rhombohedral CaNi7Al8 (space group R3m, rhombohedral) | r2SCAN meta-GGA | unit-cell volume (hexagonal axes) 663.4 Å³ | number of atoms in the cell 48